* P63mc AlN(11-20) on Fd-3m Si(110): r²SCAN+rVV10 with dielectric-dependent hybrid r²SCAN band edges (remark: this method missed its lab check) barrier height for holes going from AlN to Si -3.36 eV, barrier height for electrons going from Si to AlN 2.21 eV; vs lab value: the interface of Si with AlN: valence band offset 2.8 eV (in size, film, XPS), conduction band offset 2.3 eV (AlN's edge is the higher, film, evaluated from XPS band alignment)